Q: What does PET-OMat-S+D3(BJ) (machine-learned potential) give for ordered In0.25Ga0.75S (#156)?
A: The cell volume V (8 atoms) is 180.3 Å³.

Task: estimate the r2SCAN result for AgMn3CrSe5 (#160).
Answer: cell volume V (hexagonal axes, Z = 3) 616.2 Å³ and volume per atom 20.54 Å³

Task: estimate the r2SCAN result for LiKMoSe4 (I-4).
Answer: cell volume V 527.4 Å³ and number of formula units Z 2

Q: What does r²SCAN+D3(BJ) give for Ga2TeSe (#160)?
A: The cell volume V (hexagonal axes) is 328.4 Å³ and the number of formula units Z is 3.

Q: What does r2SCAN give for TaCr2MnO8 (#8)?
A: The cell volume V (24 atoms) is 279.4 Å³.

Task: estimate the LDA result for hcp Re (P63/mmc).
Answer: cell volume V (2 atoms) 28.66 Å³ and volume per atom 14.33 Å³

Task: estimate the HSE06 result for Sc3CoIn3Ge2 (#189).
Answer: cell volume V 172.3 Å³ and number of formula units Z 1

Task: estimate the r²SCAN+rVV10 result for Cs5SnAs2P (#14).
Answer: cell volume V 1383 Å³ and number of atoms in the cell 36

Q: What does rVV10 give for OsIrSe4 (P2/m)?
A: The cell volume V is 127.3 Å³, the number of formula units Z is 1 and the volume per atom is 21.21 Å³.

Q: What does PBEsol give for NaPb3Ta2O9 (#164)?
A: The cell volume V (Z = 1) is 206.1 Å³.

Task: estimate the PET-OMat-S (machine-learned potential) result for black orthorhombic CsPbI3.
Answer: cell volume V (20 atoms) 969.7 Å³

Q: What does r²SCAN+D3(BJ) give for TaIrGe (#216)?
A: The cell volume V (12 atoms) is 212.0 Å³.

Q: What does LDA give for Ta2RuCu (#139)?
A: The cell volume V (Z = 2) is 117.5 Å³.

Q: What does PBE+D3(BJ) give for wurtzite GaN?
A: The cell volume V is 46.68 Å³ and the number of atoms in the cell is 4.

Q: What does rev-vdW-DF2 give for ordered Hf0.75Zr0.25Se2 (#166)?
A: The cell volume V (hexagonal axes) is 924.0 Å³ and the number of atoms in the cell is 36.

Q: What does PW91 give for HfTa2Nb2C5 (#44)?
A: The cell volume V (20 atoms) is 230.6 Å³.

Task: estimate the SevenNet-0 (machine-learned potential) result for Ba2Zn2Sn (C2/c).
Answer: cell volume V (Z = 4) 634.2 Å³

Task: estimate the optB88-vdW result for YRh (#194).
Answer: cell volume V (Z = 2) 88.97 Å³ and volume per atom 22.24 Å³

Task: estimate the r²SCAN+rVV10 result for K3SbO (#8).
Answer: cell volume V 899.4 Å³ and number of formula units Z 6

Q: What does MACE-MPA-0 (machine-learned potential) give for LaAgOSe (P4/nmm)?
A: The cell volume V is 161.1 Å³ and the number of atoms in the cell is 8.

Q: What does r2SCAN give for SrHfIrAl (F-43m)?
A: The cell volume V (Z = 4) is 306.2 Å³.

Task: estimate the r2SCAN result for Y4SnSeS2 (P2/m).
Answer: cell volume V 192.7 Å³ and number of formula units Z 1

Q: What does PBE give for MgZnSe2 (#156)?
A: The cell volume V is 201.9 Å³, the number of formula units Z is 2 and the volume per atom is 25.23 Å³.

Q: What does r2SCAN give for BeZnSi (#216)?
A: The cell volume V is 174.0 Å³, the number of formula units Z is 4 and the volume per atom is 14.50 Å³.

Task: estimate the r²SCAN+U result for Ba3MnTi2O9 (#186).
Answer: cell volume V 391.8 Å³ and number of atoms in the cell 30

Task: estimate the HSE06 result for Y2TaBiO8 (#119).
Answer: cell volume V (Z = 2) 361.3 Å³

Q: What does PBEsol give for PbCuPF (#123)?
A: The cell volume V (Z = 1) is 73.78 Å³ and the volume per atom is 18.45 Å³.

Q: What does LDA give for ordered W1.5Mo0.5SiC3 (#156)?
A: The cell volume V (12 atoms) is 138.7 Å³.

Q: What does r²SCAN+rVV10 give for AgNiTe4 (#10)?
A: The cell volume V (6 atoms) is 147.6 Å³.

Q: What does PBE give for Al4GeO8 (#12)?
A: The cell volume V (26 atoms) is 265.5 Å³.

Task: estimate the PBEsol result for Y2RuNi (#123).
Answer: cell volume V (Z = 1) 74.99 Å³

Task: estimate the r2SCAN result for TlZnPdF6 (Imma).
Answer: cell volume V 576.0 Å³ and number of formula units Z 4